DFT results

monoclinic Cd₈Cu₁₆Si₈TeSe₂₄S₇ (110) surface [Cm, #8] by r2SCAN -> E_surf 0.49 J/m2
orthorhombic ZnK₂Te₂ (120) surface [Ibam, #72] by r2SCAN+rVV10 -> E_surf 0.30 J/m2
Ag8Sn3 [C2/m], (100) surface, 13.6 Å film by HSE06 (remark: doubtful: it includes the strain energy of another functional's geometry) -> E_surf 0.75 J/m2
orthorhombic IrGdGe (201) surface [Pnma, #62] by r2SCAN (remark: perhaps lowered by a distortion) -> E_surf 1.32 J/m2
tetragonal GaKO₂ (110) surface [I-42d, #122] by r2SCAN -> E_surf 1.02 J/m2
cubic Cu₃AsS₄ (110) surface [P-43m, #215] by r2SCAN+rVV10 -> E_surf 0.08 J/m2
tetragonal BeLi₂SiO₄ (001) surface [I-42m, #121] by r2SCAN+rVV10 -> E_surf 1.56 J/m2
ScTi2N3 [P-3m1], (10-12) surface by r2SCAN -> E_surf 1.46 J/m2
tetragonal NbTiC₂ (110) surface [P4/mmm, #123], d_slab = 4.4 Å by PBEsol -> E_surf 1.94 J/m2
monoclinic Al₃Cs₃OSe₄S (101) surface [P2₁/c, #14] by r2SCAN -> E_surf 0.21 J/m2
monoclinic PtPdP₄ (001) surface [P2₁/c, #14] by r2SCAN+rVV10 -> E_surf 1.63 J/m2
orthorhombic CuAgS (100) surface [Pnma, #62], d_slab = 15.9 Å by BLYP+D3 (remark: doubtful: it includes the strain energy of another functional's geometry) -> E_surf 1.54 J/m2
Rh₂O₃(II), (010) surface plane, d_slab = 5.2 Å by r2SCAN -> E_surf 1.93 J/m2
rhombohedral Mo₂Ti₆Ge (2-1-13) surface [R-3, #148] by r2SCAN -> E_surf 1.86 J/m2
rhombohedral Ir₂ZrBa₄O₁₂ (0001) surface [R-3m, #166] by r2SCAN -> E_surf 0.48 J/m2
rhombohedral In₃Se₂ (10-11) surface [R-3m, #166], d_slab = 10.5 Å by TM (remark: doubtful: it includes the strain energy of another functional's geometry) -> E_surf 0.56 J/m2